First-principles data

| Crystal | Space group | System | Theory | Result |
|---|---|---|---|---|
| ordered Ge0.5Si0.5 | P6_3mc | temperature: 300 | PET-OMAD, anharmonic (SCPH), on a structure that the potential relaxed and DFT didn't | minimum static SCPH frequency in the supercell at 300 K with a machine-learning interatomic potential 38 cm⁻¹; static frequency of the softest cell-doubling mode at 300 K (SCPH, machine-learned potential) 38 cm⁻¹; anharmonicity measure σ including zero-point motion at 300 K from SCPH with a machine-learned potential 0.17; MLIP-based SCPH lattice vibrational free energy at 300 K 6.6 meV per atom; onset temperature of phonon stability (SCPH, ML potential) 0.0 K; anharmonicity measure σ^A at 300 K without zero-point motion (SCPH, machine-learned potential) 0.16 |
| Na2Li2Cu2Se3 | I-4m2 | temperature: 300 | PET-MAD, anharmonic (SCPH), on a structure that the potential relaxed and DFT didn't | minimum static SCPH frequency in the supercell at 300 K with a machine-learning interatomic potential 19 cm⁻¹; static frequency of the softest cell-doubling mode at 300 K (SCPH, machine-learned potential) 29 cm⁻¹; static ω(Γ) of the lowest optical mode, if IR-active, at T = 300 K (SCPH, MLIP) 56 cm⁻¹; anharmonicity measure σ^A at 300 K (SCPH, MLIP) 0.38; MLIP-based SCPH lattice vibrational free energy at 300 K -23.8 meV per atom; onset temperature of phonon stability (SCPH, ML potential) 0.0 K |
| TlAgF4 | R-3m | temperature: 300 | PET-OMAD, anharmonic (SCPH) (on a structure that the potential relaxed and DFT didn't) | minimum static SCPH frequency in the supercell at 300 K with a machine-learning interatomic potential 29 cm⁻¹; static frequency of the softest cell-doubling mode at 300 K (SCPH, machine-learned potential) 29 cm⁻¹; static ω(Γ) of the lowest optical mode, if IR-active, at T = 300 K (SCPH, MLIP) 56 cm⁻¹; anharmonicity measure σ^A at 300 K (SCPH, MLIP) 0.41; MLIP-based SCPH lattice vibrational free energy at 300 K -20.9 meV per atom; onset temperature of phonon stability (SCPH, ML potential) 0.0 K |
| LiBaI3 | Cmcm | temperature: 300 | PET-OMAD, anharmonic (SCPH) (on a structure that the potential relaxed and DFT didn't) | minimum static SCPH frequency in the supercell at 300 K with a machine-learning interatomic potential 17 cm⁻¹; static frequency of the softest cell-doubling mode at 300 K (SCPH, machine-learned potential) 20 cm⁻¹; MLIP-based SCPH lattice vibrational free energy at 300 K -77.9 meV per atom; onset temperature of phonon stability (SCPH, ML potential) 0.0 K |
| Pb2SnGeTe4 | R-3m | temperature: 300 | PET-OMAD, anharmonic (SCPH) (on a structure that the potential relaxed and DFT didn't) | minimum static SCPH frequency in the supercell at 300 K with a machine-learning interatomic potential 23 cm⁻¹; static frequency of the softest cell-doubling mode at 300 K (SCPH, machine-learned potential) 23 cm⁻¹; anharmonicity measure σ^A at 300 K (SCPH, MLIP) 0.35; MLIP-based SCPH lattice vibrational free energy at 300 K -82.5 meV per atom; onset temperature of phonon stability (SCPH, ML potential) 0.0 K |
| Cu3SbS4 | I-42m | temperature: 300 | PET-MAD, anharmonic (SCPH), on a structure that the potential relaxed and DFT didn't | minimum static SCPH frequency in the supercell at 300 K with a machine-learning interatomic potential 37 cm⁻¹; static frequency of the softest cell-doubling mode at 300 K (SCPH, machine-learned potential) 58 cm⁻¹; static ω(Γ) of the lowest optical mode, if IR-active, at T = 300 K (SCPH, MLIP) 73 cm⁻¹; anharmonicity measure σ including zero-point motion at 300 K from SCPH with a machine-learned potential 0.31; MLIP-based SCPH lattice vibrational free energy at 300 K -18.0 meV per atom; onset temperature of phonon stability (SCPH, ML potential) 0.0 K |